Calculated properties

GaAlAsN (R3m)
functional: PET-OMat-S (machine-learned potential)
atomic volume: 16.7 A^3/atom

VPd6Te (P4/mmm)
functional: r2SCAN
atomic volume: 15.7 A^3/atom